DFT results

With PBEsol, we obtain for GaAlSe₂ (I4/mcm, no. 140) a unit-cell volume (16 atoms) of 357.1 Å³.
With r²SCAN, we obtain for HfZr₅N₆ (P6̄2m, no. 189) a volume of the conventional unit cell (Z = 1) of 157.8 Å³.
Calculations on Mo4Rh8Co3Ir (Cm) with PBEsol yield a unit cell volume (Z = 2) of 424.0 Å³ and a volume per atom of 13.25 Å³.
With SevenNet-l3i5 (machine-learned potential), we obtain for gadolinium orthoarsenate (GdAsO₄) (I4₁/amd, no. 141) a unit cell volume (Z = 4) of 337.2 Å³.